Q: What does r2SCAN meta-GGA give for Fe6ZnGe (space group P4/mmm, No. 123)?
A: The electronic density of states near the Fermi level (within about 0.2 eV) is 0.396 states/eV per atom, the spin polarisation in the vicinity of the Fermi level is -42.85 % and the highest spin moment of any atom is 2.686 Bohr magnetons.

Task: estimate the HISS+SOC result for Ca5Ga4Pb (space group P4/mmm, No. 123).
Answer: electronic density of states near the Fermi level (within about 0.2 eV) 0.331 states/eV per atom